According to HSE, RbS2IO8 (C2/m) has a computed minimum direct energy gap of 4.19 eV, a computed Eg (with SOC) of 4.11 eV and a computed lowest direct energy gap with spin–orbit effects of 4.20 eV.
At the r2SCAN+D4 level, SbF3 (antimony(III) fluoride) (Ama2) shows a B0 of 20 GPa.
At the r²SCAN level, Mn2HfS4 (P4122) shows an elastic shear modulus of 27.6 GPa, a tensile modulus of 73.3 GPa, a lateral contraction ratio ν of 0.33, a volumetric mass density of 4.76 g cm⁻³, a B of 71.6 GPa and a universal anisotropy of 0.60.
According to GGA-PBEsol, CoPt7 (Fm-3m) (spins alternating (001) planes) (remark: doubtful) has a net magnetic moment μ of 0.00 μB per atom.
At the r2SCAN+rVV10 level, fluorite-type PtIn2(111) with a L12 ThRh3(110) overlayer shows a W_sep of 3.35 J/m^2, a minimum interfacial distance of 2.64 angstrom and a contact potential difference of 0.0303 eV.
According to HSE, Al3InN2PAs (Cm) has a cell volume per atom of 16.6 Å³/atom.
According to r2SCAN+U, Rb3Tl3PuBr8 (R-3m) has an energy above the convex hull of 59 meV/atom and a volumetric mass density of 4.67 g cm⁻³.
According to r²SCAN, USnN (P4/nmm) has a mean atoms-in-molecules (AIM) basin volume for U of 19.6 Å^3, a mean atoms-in-molecules (AIM) basin volume for Sn of 29.5 Å^3 and a mean atoms-in-molecules (AIM) basin volume for N of 12.5 Å^3.
At the r2SCAN+rVV10 level, a (001)-oriented surface of C2H8Cl2CuN4 (C2/c) (NCl-terminated, with Cu beneath, from the bulk band edges) shows a surface ionisation energy of 6.43 eV.
According to r2SCAN+DMFT at 600 K with a fixed double counting, Th2Mn2In (Cmmm) (double counting: fixed, bands: r2scan, kelvin: 600) has a minimum of the magnetic-ion character at the VBM and at the CBM (DMFT, 0 if gapless or if the gap is set by a wide band) of 0.00 %.
According to r²SCAN, Sr3Rh2O7 (Ccce) has a minimum ħω_p over polarizations of 0.25 eV, a middle principal plasma frequency normalised by the highest of 0.98, a flat-surface solar absorptance of 68 %, a visible light transmission (VLT) at 10 nm film thickness of 55 %, a negative of the ratio of the real to the imaginary part of the permittivity at 633 nm of 0.00 and a reflectance R at λ = 633 nm of 36 %.
According to r2SCAN+rVV10, PtGeS3 (C2/m) (temp. 600 K) has a median phonon mean free path for heat conduction of 39 nm, a κ-weighted median phonon speed of 2.8 km s⁻¹ and a median relaxation time of heat-carrying phonons of 12 ps.
At the HSE level, NiSi0.5Ge0.5(010)/Si0.5Ge0.5(001) interface with Ga substituted for Ge or Si (1.62·10¹⁴ at./cm²) (remark: an idealized interface; the same calculation in r2SCAN failed its lab check) shows a ΔE_seg (Si0.5Ge0.5 bulk → interface) of -1.07 eV, a ΔE_seg (NiSi0.5Ge0.5 bulk → interface) of -0.02 eV, a dopant energy in bulk NiSi0.5Ge0.5 relative to bulk Si0.5Ge0.5 of -1.05 eV and a Schottky barrier height change for electrons relative to the clean interface of 0.03 eV.
According to r²SCAN, FeAl2 (Fddd) has a B0 of 119 GPa.
According to MACE-MPA-0 (machine-learned potential), CaTi2Se5 (C2) (remark: doubtful: it relaxed to a cell whose proportions differ from the given one's by over 8%) has a frequency of the lowest Γ-point optical mode (negative values denote imaginary frequencies) of -45.71 cm-1.
According to r²SCAN, Sr3CrN4 (Pbca) has an energy above the convex hull of 0.0 meV/atom, an E_coh of 4.59 eV per atom and a volumetric mass density of 4.51 g cm⁻³.
According to r²SCAN, BaPd2Sb2 (P4/nmm) has an average net Bader charge per Ba atom of 1.30 e, an average net Bader charge per Pd atom of -0.59 e and an average net Bader charge per Sb atom of -0.06 e.
At the r2SCAN+rVV10 level, Hg2CdF8 (P-1) shows a shortest Hg–F bond length of 2.04 angstrom and a shortest Cd–F bond length of 2.16 angstrom.
At the GGA-PBEsol level, Lu6TaO12 (R-3) (-1% biaxial strain in the (0001) plane) shows a cell volume per atom of 12.5 Å³/atom.
At the r²SCAN level, Bi2CuIrO8 (Cmmm) (temp. 300 K) (remark: metallic, and in good metals electrons carry most of the heat; the lattice part leaves out scattering by electrons, so may be too high) shows a phonon thermal conductivity along the a axis of 7.6 W/(m K), a b-axis lattice thermal conductivity of 6.9 W/(m K) and a c-axis phonon thermal conductivity kph of 5.7 W/(m K).
At the r2SCAN+rVV10 level, C10H8MnO6 (C2/c) shows a m*_DOS (electrons) of 8.3 m_e, a CB effective density of states at 300 K of 6e+20 cm⁻³, an energy separation to the next conduction band of the same spin of 0.02 eV, a density-of-states mass md* for holes of 16 m_e, an effective density of states in the valence band at 300 K of 1.6e+21 cm⁻³ and an energy offset ΔE to the next same-spin valence band of 0.20 eV.
At the HSE level, neutral Pd_Sc in ScPtPd2 (P4/mmm) (32 atoms per supercell) shows a DOS near EF (about ±0.4 eV) of 0.545 states/eV per atom.
According to HSE, KTlO (C2/m) has a computed band-gap energy of 1.86 eV.
According to r²SCAN, Rb4NaCu3F12 (I4/mmm) has an energy above the convex hull of 0.0 meV/atom, an E_coh of 3.81 eV per atom and a volumetric mass density of 4.61 g cm⁻³.
At the r2SCAN with HSE06 band edges level, Si_Al in Al2CS (I-42d) (defect formation energy minimized over growth conditions) shows a formation energy at the VBM for charge state +1 of -0.87 eV and a formation energy at the VBM for charge state 0 of 1.61 eV.
At the r²SCAN level, RaBe2N2 (I4/mcm) shows a computed band-gap energy of 1.17 eV.
At the r2SCAN+U level, CsK2Fe3(P2O7)2Cl (P-1) shows a shortest P–O bond length of 1.49 angstrom, a shortest Fe–O bond length of 2.00 angstrom, a shortest Fe–Cl bond length of 2.67 angstrom, a shortest K–O bond length of 2.70 angstrom and a shortest Cs–O bond length of 3.18 angstrom.
At the r²SCAN level, Ni3SiB (C2/m) shows a DOS at EF of 0.28 per eV per atom.
According to r²SCAN, Pd6GeSb2 (P-62m) has an elastic shear modulus of 24.7 GPa, a tensile modulus of 69.9 GPa, a lateral contraction ratio ν of 0.42, a volumetric mass density of 10.5 g cm⁻³, a B of 136 GPa and a universal anisotropy of 0.76.
According to r2SCAN+rVV10, CsHoCdTe3 (Cmcm) (at 300 K) has a phonon thermal conductivity along the a axis of 1.6 W/(m K), a b-axis lattice thermal conductivity of 0.46 W/(m K) and a c-axis phonon thermal conductivity kph of 1.2 W/(m K).
According to rMGGAC, LaAl (I4/mmm) has a DOS near EF (about ±0.2 eV) of 0.798 states/eV per atom.
At the r²SCAN level, U4Al7Si5 (I4/mmm) shows a hyperbolic bandwidth of 0.00 eV and a mean imaginary part of the interband dielectric function from 800 to 2500 nm of 52.